DFT results

According to r2SCAN with HSE06 band edges, interstitial hydrogen in Ba2Nb2O7 [Cmc2_1, No. 36] (growth conditions most conducive to defect formation) has an energy of formation for net charge 0 with the electron chemical potential at the VBM of 1.58 eV and an energy of formation for net charge -1 with the electron chemical potential at the VBM of 5.58 eV.
According to r2SCAN+rVV10 with HSE06 band edges, an arsenic vacancy in AsSe2 [C2, No. 5] (Wyckoff position 4c at (0.18, 0.91, 0.06), growth conditions giving the defect its lowest formation energy) (remark: From another starting structure this defect rearranged the whole cell, so a lower form exists, its energies are upper limits, and its levels may be wrong) has an energy of formation for net charge +1 with the electron chemical potential at the VBM of 0.49 eV, an energy of formation for net charge 0 with the electron chemical potential at the VBM of 1.53 eV and an energy of formation for net charge -1 with the electron chemical potential at the VBM of 1.86 eV.
According to r2SCAN+U, Ag3MnO4 [C2/m] has an Ag 4d partial density of states at the Fermi level per eV per Ag atom of 0.26, a Mn 3d partial density of states at the Fermi level per eV per Mn atom of 0.093 and an O 2p partial density of states at the Fermi level per eV per O atom of 0.28.
At the WC level, the (110) face of V3W [Fm-3m, No. 225] (10.6 Å slab) (remark: doubtful: it includes the strain energy of another functional's geometry) shows a specific surface energy of 2.85 J m⁻².
At the r²SCAN level, YPt3As [I4mm, No. 107] shows a number of electrons in occupied 4p states per As atom of 3.5 and a centroid of the occupied As 4p PDOS (EF = 0) of -5.57 eV.
According to r²SCAN, Y3AuN [Cmcm] has a total spin magnetic moment with spin-orbit coupling of 1.03 μB per formula unit.
According to an estimate of Ce³⁺'s light (r2SCAN+U ΔSCF and a learned potential's force constants, scaled to measurement), CaGd2BeAl2Si2O12 [I4_1/acd, No. 142] has an estimated Ce³⁺ 5d–4f photoluminescence (PL) energy of 2.11 eV.
At the HSE level, the bismuth self-interstitial in BiSb7Te12 [C2/m, No. 12] (remark: further charges may be stable) shows a (+3/+2) CTL above the VBM of 0.48 eV, a (+3/+2) CTL below the CBM of 0.00 eV, a (+2/+1) CTL above the VBM of 0.48 eV, a (+2/+1) CTL below the CBM of 0.00 eV, a (+1/0) CTL above the VBM of 0.48 eV and a donor ionization energy (+1/0) of 0.00 eV.
At the GGA-PBEsol level, Y3ScAs3S [Amm2, No. 38] shows a V/N of 22.1 Å3/atom.
According to HSE, the (10-10) face of TiCu2 [P6/mmm, No. 191] (14.5 Å slab) (remark: doubtful: it includes the strain energy of another functional's geometry) has a specific surface energy of 2.01 J m⁻².
According to r²SCAN, NbP2S8 [P-4n2, No. 118] has a calculated direct gap Eg^dir of 1.81 eV.
At the r²SCAN level, Sr2La3PaN6 [C2/m, No. 12] shows an energy separation between the two highest valence bands of 0.13 eV.